Simulation summary

monoclinic Tl7AgTi8W8O40F8 [Cm, #8]
functional: HSEsol
unit cell volume: 2127 Å³
number of formula units Z: 2

YInN2 [R-3m]
functional: r2SCAN
unit cell volume (hexagonal axes, Z = 3): 163.0 Å³

rhombohedral Mo3N2 [R-3c, #167]
functional: r2SCAN
cell volume (hexagonal axes, Z = 6): 339.9 Å³
volume per atom: 11.33 Å³

Sr2ZrRuO6 [P4/mbm]
functional: LDA
unit cell volume: 247.2 Å³
number of atoms in the cell: 20

trigonal In2SnSTe2 [P3m1, #156]
functional: SOGGA11
cell volume: 161.4 Å³
number of formula units Z: 1
volume per atom: 26.90 Å³

triclinic YBi17In6O36 [P1, #1]
functional: r2SCANh
cell volume (60 atoms): 979.8 Å³

monoclinic CaTe2Br [C2, #5]
functional: r2SCAN+rVV10
cell volume V: 529.0 Å³
number of formula units Z: 4
volume per atom: 33.06 Å³

monoclinic Li3Ba2NbN4 [Cc, #9]
functional: HSE06
cell volume V: 620.0 Å³
number of atoms in the cell: 40

orthorhombic Cs2PbClI3 [Immm, #71]
functional: HSE06
volume of the conventional unit cell: 707.6 Å³
number of formula units Z: 2
volume per atom: 50.55 Å³

GaAlS3 [Cc]
functional: HSE06
cell volume (Z = 4): 444.2 Å³

orthorhombic IrGa2 [Cmcm, #63]
functional: PBE
unit cell volume: 568.1 Å³
number of atoms in the cell: 36

hexagonal Mn2Ge [P6_3/mmc, #194]
functional: HSE12
remark: doubtful
unit cell volume: 104.3 Å³
number of formula units Z: 2
volume per atom: 17.38 Å³

LuPtAl2 [Cmcm]
functional: r2SCAN
volume of the conventional unit cell (16 atoms): 290.7 Å³

Li2Cd5O5 [P3m1]
functional: r2SCAN
unit cell volume (12 atoms): 155.0 Å³

tetragonal KAuS2 [P4/mbm, #127]
functional: r2SCAN+rVV10
conventional cell volume (Z = 2): 191.9 Å³
volume per atom: 23.99 Å³

tetragonal Sc3VO [P4/mmm, #123]
functional: r2SCAN
unit cell volume (Z = 1): 87.85 Å³

tetragonal ordered CoGa0.5Al0.5 [P4/mmm, #123]
functional: PBE
cell volume: 47.09 Å³
number of atoms in the cell: 4
volume per atom: 11.77 Å³

hexagonal SrAuBi [P6_3/mmc, #194]
functional: PET-OMAD-S (machine-learned potential)
unit cell volume (Z = 2): 173.3 Å³
volume per atom: 28.88 Å³

hexagonal La2Au3Al6 [P-62m, #189]
functional: r2SCAN
cell volume: 231.9 Å³
number of formula units Z: 1

Ta2IrAl5 [C2/m]
functional: r2SCAN+D3(BJ)-ATM
conventional cell volume (Z = 2): 249.6 Å³

TaTiP2 [P4/mmm]
functional: LDA
cell volume (Z = 1): 60.31 Å³

monoclinic La4MnSe7 [Cm, #8]
functional: r2SCAN+rVV10
volume of the conventional unit cell (24 atoms): 670.6 Å³

tetragonal Mg4La3 [I4/mmm, #139]
functional: r2SCAN
cell volume V: 410.0 Å³
number of atoms in the cell: 14

orthorhombic V3C [Cmcm, #63]
functional: GFN1-xTB (tight binding)
remark: doubtful: it relaxed to a cell whose proportions differ from the given one's by over 8%
unit cell volume (16 atoms): 183.3 Å³

rhombohedral Sr2AuAs [R3m, #160]
functional: LDA
cell volume (hexagonal axes, Z = 3): 364.6 Å³

orthorhombic Li2NiO2 [Immm, #71]
functional: r2SCAN
cell volume: 92.00 Å³
number of formula units Z: 2

LuWN3 [Ama2]
functional: r2SCAN
volume of the unit cell (Z = 4): 283.7 Å³

orthorhombic La6Sn3O2 [Cmmm, #65]
functional: r2SCAN+rVV10
cell volume (22 atoms): 661.5 Å³

orthorhombic BaSiN2 [Cccm, #66]
functional: r2SCAN
unit cell volume: 509.4 Å³
number of formula units Z: 8

orthorhombic CrCoIr2 [Pmmn, #59]
functional: r2SCAN
cell volume V (8 atoms): 104.1 Å³

tetragonal Ba2AgAuTe2F2 [P-4m2, #115]
functional: r2SCAN
volume of the unit cell (Z = 1): 197.4 Å³

tetragonal MgB2O4 [I4/m, #87]
functional: PBEsol
unit cell volume: 132.3 Å³
number of formula units Z: 2
volume per atom: 9.449 Å³